Simulation summary

| crystal | space group | functional | heat capacity at constant pressure at 300 K (r2SCAN) [J/(mol K)] | measured |
|---|---|---|---|---|
| InCu$_{2}$BSe$_{4}$ | I$\bar{4}$2m | r²SCAN, quasi-harmonic to first order, at constant pressure, with the electrons' part, if any | 184.0 | - |
| BaLaCuO$_{5}$B | P4bm | r²SCAN, quasi-harmonic to first order, at constant pressure, with the electrons' part, if any | 174.6 | - |
| magnesium beryllium selenide MgBeSe$_{2}$ | I$\bar{4}$2d | r²SCAN+rVV10, quasi-harmonic to first order, at constant pressure, with the electrons' part, if any | 86.8 | - |
| intermetallic Cu$_{3}$Ag | P4/nmm | r²SCAN, quasi-harmonic to first order, at constant pressure, with the electrons' part, if any | 99.2 | - |
| AlTi3N2 | P63/mmc | r²SCAN, quasi-harmonic to first order, at constant pressure, with the electrons' part, if any | 118.8 | - |
| rhombohedral B1 Mo1 O3 | R3̄c, rhombohedral | r²SCAN, quasi-harmonic to first order, at constant pressure, with the electrons' part, if any | 78.0 | - |
| AlZnPS | R3m | r²SCAN+rVV10, quasi-harmonic to first order, at constant pressure, with the electrons' part, if any | 86.0 | - |
| Er4Sb3 | I-43d | r²SCAN+rVV10, quasi-harmonic to first order, at constant pressure, with the electrons' part, if any | 178.5 | - |
| ScVB$_{2}$O$_{6}$ | R$\bar{3}$ | r²SCAN, quasi-harmonic to first order, at constant pressure, with the electrons' part, if any | 156 | - |
| TiNiAs2 | Pnma | r²SCAN, quasi-harmonic to first order, at constant pressure, with the electrons' part, if any | 96.0 | - |
| 211 MAX phase chromium aluminium carbide (Cr2AlC) | - | r²SCAN, quasi-harmonic to first order, at constant pressure, with the electrons' part, if any | 80.0 | heat capacity = 84 J/(mol K) (ceramic, 298 K) |
| CuZn10Mn13Te24 | C222 | r²SCAN+rVV10, quasi-harmonic to first order, at constant pressure, with the electrons' part, if any | 1162 | - |
| BaCuSF (barium copper sulfide fluoride) | P4/nmm | r²SCAN, quasi-harmonic to first order, at constant pressure, with the electrons' part, if any | 98.4 | - |
| barium dysprosium copper telluride BaDyCuTe$_{3}$ | Cmcm | r²SCAN+rVV10, quasi-harmonic to first order, at constant pressure, with the electrons' part, if any | 149.4 | - |
| Mg2NiIn8 | P4/mmm | r²SCAN, quasi-harmonic to first order, at constant pressure, with the electrons' part, if any | 288 | - |
| sinoite (disilicon dinitride oxide) (Si2ON2) | - | r²SCAN, quasi-harmonic to first order, at constant pressure, with the electrons' part, if any | 68.0 | - |
| Li3P | Pm-3n | r²SCAN+rVV10, quasi-harmonic to first order, at constant pressure, with the electrons' part, if any | 87.2 | - |
| hafnium zirconium carbide HfZr$_{4}$C$_{4}$ | I4/m | r²SCAN, quasi-harmonic to first order, at constant pressure, with the electrons' part, if any | 179.1 | - |
| intermetallic Fe$_{3}$GaSn$_{2}$ | P6/mmm | r²SCAN, quasi-harmonic to first order, at constant pressure, with the electrons' part, if any | 144.6 | - |
| aluminum tantalum nitride Al$_{3}$TaN$_{4}$ | P6$_{3}$/mmc | r²SCAN, quasi-harmonic to first order, at constant pressure, with the electrons' part, if any | 136.0 | - |
| NiO (nickel monoxide) | Fm$\bar{3}$m | r²SCAN, quasi-harmonic to first order, at constant pressure, with the electrons' part, if any | 41.6 | heat capacity = 44.31 J/(mol K) (298 K) |
| Gd$_{6}$C$_{3}$Cl$_{5}$ | C2/m | r²SCAN, quasi-harmonic to first order, at constant pressure, with the electrons' part, if any | 323 | - |
| titanium tantalum gold nitride TiTaAuN | P$\bar{3}$m1 | r²SCAN, quasi-harmonic to first order, at constant pressure, with the electrons' part, if any | 88.4 | - |
| yttrium tantalum oxide YTa$_{3}$O$_{9}$ | P2$_{1}$/m | r²SCAN, quasi-harmonic to first order, at constant pressure, with the electrons' part, if any | 247 | - |